crystal & symmetry & theory & remark & result \\
\hline
trigonal La1 O6 Ta1 Ti1 & No. 149 & r2SCAN & - & total spin moment 0.00 μB per formula unit \\
tetragonal Fe1 Mn1 Ni2 & No. 99 & PBE & another spin order may be lower & total spin moment 4.06 μB/formula unit \\
tetragonal perovskite barium titanate & - & PBE & - & net magnetic moment per formula unit 0.00 μB \\
LiSrGdTe3 & Cmcm & r2SCAN+rVV10 & - & net magnetic moment 0.00 μB per formula unit \\
monoclinic NaBeF₃ (sodium trifluoroberyllate) & No. 9 & r2SCAN+rVV10 & - & total spin moment 0.00 μB per formula unit \\
hexagonal B6 Hf2 Zr1 & No. 194 & r2SCAN & - & magnetic moment per formula unit 0.00 μB \\
PrMg5Pt4 & Amm2 & r2SCAN & 4f moments left out & magnetic moment 0.00 μB/formula unit \\
monoclinic Ca1 Ge1 Mn1 O4 & No. 14 & r2SCAN+U & - & net moment 0.00 μB per formula unit \\
Te2O5 & P21 & PBE & - & magnetic moment 0.00 μB/formula unit \\
orthorhombic Al1 Au1 Y1 & No. 62 & r2SCAN & - & net moment 0.00 μB/formula unit \\
Tb2Pt3Ge5 & Cmc21 & r2SCAN+rVV10 & 4f moments left out & net magnetic moment 0.00 μB/formula unit \\
orthorhombic Al2 Co6 Hf3 In1 & No. 71 & PBEsol & another spin order may be lower & total spin moment per formula unit 2.95 μB \\
rhombohedral K2 Sr2 Te3 & No. 166 & vdW-DF-cx & - & total spin moment 0.00 μB per formula unit \\
monoclinic Na2 P4 Sr3 & No. 14 & r2SCAN+rVV10 & - & magnetic moment 0.00 μB per formula unit \\
Mg3Sn & Pm-3m & r2SCAN & - & magnetic moment per formula unit 0.00 μB \\
orthorhombic Fe1 Mn1 Ni5 Pd1 & No. 38 & PBEsol & another spin order may be lower & magnetic moment 9.62 μB per formula unit \\
tetragonal F6 Mn1 Na1 Rb2 & No. 139 & PBE+U & - & total magnetic moment per formula unit 4.0 μB \\
rhombohedral Co3 Fe6 Lu1 Y2 & No. 166 & r2SCAN & another spin order may be lower & total magnetic moment per formula unit 17.80 μB \\
orthorhombic BiOF (bismuth oxyfluoride) & No. 66 & HSE06 & - & net moment 0.00 μB per formula unit \\
rhombohedral Ag1 Ni1 & No. 166 & PBEsol & - & magnetic moment 0.21 μB per formula unit \\
rhombohedral Ca1 F6 Ge1 & No. 148 & HSE06 & - & magnetic moment 0.00 μB per formula unit \\
rhodochrosite (MnCO3) & R-3c & PBE+U & not the ground state & net moment per formula unit 5.0 μB \\
tetragonal CuSO₄ (copper sulfate) & No. 82 & AM05 & doubtful: the cells may be in different spin or electronic states, so their differences needn't come from the stated change; another spin order may be lower & total magnetic moment 0.98 μB/formula unit \\
trigonal I2 S1 Zn2 & No. 164 & r2SCAN+rVV10 & - & net moment 0.00 μB/formula unit \\
NaAg2PuBr6 & R-3 & r2SCAN+rVV10 & - & magnetic moment 5.0 μB per formula unit \\
tetragonal K1 P4 Pd2 & No. 139 & r2SCAN & - & total magnetic moment 0.00 μB per formula unit \\
tetragonal Ra1 Sb1 Sr1 & No. 129 & r2SCAN+rVV10 & - & magnetic moment 0.00 μB per formula unit \\
orthorhombic Co2 Cu2 Ni1 & No. 71 & r2SCAN & another spin order may be lower & magnetic moment per formula unit 3.91 μB \\
monoclinic F7 Fe1 Pb1 & No. 15 & r2SCAN+U & - & magnetic moment 0.00 μB/formula unit \\
B2 CoFe & - & HSE06 & - & total spin moment 4.94 μB per formula unit \\
monoclinic Ta2 Te3 & No. 12 & optB86b-vdW & - & magnetic moment per formula unit 0.00 μB \\
hexagonal Pa3 Sb5 U1 & No. 193 & r2SCAN+rVV10 & - & net moment 7.5 μB per formula unit \\